First-principles data

r²SCAN gives Pd4Sc3Ti in I4/mmm a C11 of 173 GPa, a C12 of 94.1 GPa, a C13 of 112 GPa, a C33 of 160 GPa, a C44 of 43.9 GPa and a C66 of 27.8 GPa.

r2SCAN+U gives Mn6O11Sr in Cmc2_1 (at 300 K) an intragranular κ_lat along the a axis (grain size 100 nm) of 3.9 W m⁻¹ K⁻¹, a b-axis lattice thermal conductivity of a single 100 nm grain of 2.5 W m⁻¹ K⁻¹ and a lattice thermal conductivity along the c axis within a single 100 nm grain of 2.6 W m⁻¹ K⁻¹.

r2SCAN+U predicts that Cl6CuMnNa in P312 has a Cu atomic magnetic moment μ(Cu) of -0.76 μB, a Mn atomic magnetic moment μ(Mn) of 4.33 μB and a Cl atomic magnetic moment μ(Cl) of -0.12 μB.

r²SCAN predicts that a self-trapped electron polaron in Ba2FInO3 in P4/nmm (remark: no self-trapped carrier was found) has an EST of 0.00 eV.

r2SCAN+U and HSE06 gives Al2VO5 in Cmcm a clamped-ion dielectric permittivity ε(∞) of 3.91, an ε0 − ε∞ of 13.3, a refraction index of 1.98, a n_max − n_min of 0.115, a sub-gap reflectivity R of 0.108 and an electronic contribution to the polarizability of 9.45 Å³ per formula unit.

r2SCAN+rVV10 shifted to the HSE06 gap predicts that GeTe3Tl3 in P-1 has a static refractive index n(0) of 3.54, a clamped-ion dielectric permittivity ε(∞) of 12.5, an index of refraction n for 589 nm light of 4.34, an optical birefringence (λ → ∞) of 0.131, a Δn at 589 nm of 0.709 and an energy at which direct absorption first reaches 1 per micrometre of 1.35 eV.

r2SCAN+rVV10 predicts that diniobium carbide (201) [Pnma] on tantalum nitride (100) [Fm-3m] has a work of separation (WoS) of 4.22 J m⁻², a shortest interatomic distance across the interface of 2.14 Å and a contact potential of 0.885 eV.

r2SCAN+rVV10 gives ordered Sn0.5Ge0.5S2 in C2/m an average Sn Bader charge of 1.70 e, an average Ge Bader charge of 1.41 e and an average S Bader charge of -0.78 e.

r²SCAN predicts that BaCuTe2 in I-4m2 has a ΘD (elastic) of 191.8 K.

r²SCAN predicts that MoSeTe in R3m has a powder SHG coefficient of 51.4 pm/V, a largest nonlinear optical coefficient d with fundamental and second harmonic polarised in the same direction of 112 pm/V and a Miller's ratio of 0.021 pm/V.

r2SCAN+rVV10 with HSE06 band edges predicts that a H interstitial defect in trigonal elemental selenium in P3_121 has a (+1/0) thermodynamic transition level above the valence band edge of 0.67 eV, a (+1/0) thermodynamic transition level below the conduction band edge of 0.90 eV, a (0/−1) thermodynamic transition level above the valence band edge of 0.77 eV and a (0/−1) thermodynamic transition level below the conduction band edge of 0.80 eV.

r2SCAN with HSE06 band edges gives In on Zn's site in ZnIn2SnP4 in I-42m (in the growth that favours it most) a formation energy ΔEf with the Fermi level at the center of the bandgap of -0.04 eV.